First-principles data

At the r2SCAN level, molybdenum-niobium-nickel metallic glass (50 at.% Mo, 32 at.% Nb and 18 at.% Ni) (remark: a learned potential made the glass; some cells are partly ordered; not converged) shows a thermopower at 300 K of 2.5 μV/K.
According to r²SCAN+U, orthorhombic Sr(VO)$_{2}$(AsO$_{4}$)$_{2}$ (P2$_{1}$2$_{1}$2$_{1}$) has a bulk over shear modulus of 1.79, a longitudinal sound speed of 5.97 km/s, a transverse sound speed of 3.38 km/s, a mean sound speed of 3.76 km/s, a Debye temperature of 475 K and a minimum lattice thermal conductivity of 1.3 W/(m K).
At the r²SCAN+rVV10 with HSE06 band edges level, ML PtSe$_{2}$ contacted by Al(100) (remark: this method failed a lab check: a barrier's change between two contacts, against spectra) shows an electron barrier of 0.939 eV and a hole barrier of 0.802 eV.
At the r2SCAN level, rhombohedral La$_{3}$Ni$_{2}$Rh$_{7}$ (R$\bar{3}$m) shows a states at the Fermi level of 0.79 per eV per atom.
At the r²SCAN+U level, orthorhombic KAlVF$_{6}$ (Imma) shows a field gradient Vzz (K) of -0.42 ×10²¹ V/m², a field gradient's asymmetry (K) of 0.11, a quadrupole coupling size (K) of 0.612 MHz, a highest NQR line (K) of 0.306 MHz, a field gradient Vzz (Al) of 1.24 ×10²¹ V/m² and a field gradient's asymmetry (Al) of 0.04.
At the r²SCAN+rVV10 level, a self-trapped electron in Ag3VSe3S (R3m) (remark: no self-trapped carrier was found) shows a trapping energy of 0.00 eV.
At the r2SCAN level, orthorhombic Na$_{2}$TlInCl$_{4}$ (Imma) (remark: doubtful) shows a hole mass (harmonic mean over directions) of 1.774 m_e.
According to r2SCAN, the orthorhombic Mg$_{2}$SnGeN$_{4}$(110) surface (Pmn2$_{1}$) (outermost layer GeN, subsurface MgN) has an outer atoms move out from slab middle (Ge) of -0.34 Å and an outer atoms move out from slab middle (N) of 0.01 Å.